Simulation summary

crystal  symmetry  theory  first peak position above the first inflection point [eV]
La$_2$SBr$_2$  #166  DFT (r2SCAN)  1.8
B$_2$F$_4$ (tetrafluorodiborane)  #14  DFT (r2SCAN)  0.4